| Crystal | Space group | Method | Calculated fundamental gap including spin–orbit effects [eV] |
|---|---|---|---|
| K4LiPa3Te8 | R-3m | r2SCAN+rVV10 | 0.00 |
| orthorhombic Au1 La2 Pt1 Zn4 | Amm2 | r2SCAN meta-GGA | 0.00 |
| rhombohedral Al6 Ca1 H12 O28 S4 | R3̄m | HSE06 hybrid DFT | 7.95 |